- B2Pt13 (space group P-1, No. 2): r²SCAN volume 15.2 Å³ per atom
- CaMg14O16V (space group P4/mmm, No. 123): r2SCAN+U shifted to the HSE06 gap refractive index at long wavelengths 1.75, electronic permittivity 3.05, refractive index at 589 nm 1.77, birefringence at long wavelengths 0.012, birefringence at 589 nm 0.014, Abbe number 54
- CuF6PdRb2 (space group I4/mmm, No. 139): r²SCAN energy of formation -2.25 eV per atom
- PbBr2 (001) covered by ZnPtF6 (01-12): r2SCAN+rVV10 work of separation 0.273 J/m², shortest distance across 2.53 Å, interface dipole 1.37 eV
- SbSr (space group P63/mmc, No. 194): r2SCAN+rVV10 mean Bader charge (Sr) 1.40 e, mean Bader charge (Sb) -1.40 e
- Co2SbTe (space group P-6m2, No. 187): r²SCAN sizes of spin moments (with spin-orbit coupling, Co) 1.49 μB, net spin moment (with spin-orbit coupling) 2.66 μB per formula unit
- GaKPbS4 (space group I-4, No. 82), on the lattice of KGaSnS4: DD-r2SCANH theoretical smallest direct gap 3.180 eV
- MgO6Rb2Te2 (space group R-3m, No. 166): r2SCAN shifted to the HSE06 gap refractive index at 589 nm (across c) 1.93, refractive index at 589 nm (along c) 1.74
- Cu2S2Sn (space group Pm, No. 6): r²SCAN energy above hull 108 meV/atom, cohesive energy 3.65 eV/atom, density 5.17 g/cm³, formation energy with spin-orbit coupling -0.249 eV/atom
- BaSrTi2O6 (space group I4mm), holes: HSE06 + SOC highest power factor over relaxation time (300 K) 13 ×10¹⁰ W/(m K² s), highest power factor over relaxation time (600 K) 39 ×10¹⁰ W/(m K² s), highest power factor over relaxation time (900 K) 67 ×10¹⁰ W/(m K² s)
- Ag4Ge2HgS7 (space group Cc, No. 9): HSE06 theoretical band gap 1.63 eV
- Co4Zr5 (space group C2/m, No. 12): r²SCAN plasma frequency 2.61 eV, rms Fermi velocity 2.10 ×10⁵ m/s, resistivity times mean free path 16.7 ×10⁻¹⁶ Ω m², lowest plasma frequency 2.22 eV, highest plasma frequency 3.12 eV, resistivity times mean free path along best axis 12.1 ×10⁻¹⁶ Ω m²
- ε-Ag2V4O11 (space group C2/m): HSE06 + SOC undoped Seebeck coefficient with scattering by density of states (900 K) -899 μV/K
- InIr4Sb3Sr2 (space group P-4m2, No. 115): r²SCAN unscreened plasma energy of free electrons 3.22 eV, least unscreened plasma energy over polarisations 2.10 eV, lowest plasmon 14.29 eV, plasmonic quality −ε1/ε2 at 633 nm 0.13, sunlight absorbed by an opaque piece 44 %, daylight through a 10 nm film 34 %
- InSn (space group P4/mmm, No. 123), +2% uniaxial strain along [100]: r²SCAN (remark: doubtful: the k-mesh, or the interpolation on it, may be too coarse) lowest optical phonon at the zone centre (negative if imaginary) -27.00 cm⁻¹
- SrNi2V2O8·2H2O (space group C2/m, No. 12): r2SCAN+U electron mass (along b) 13 m_e, electron mass (at 19° from the normal to the ab plane) 16 m_e, electron mass (at 19° from a) 21 m_e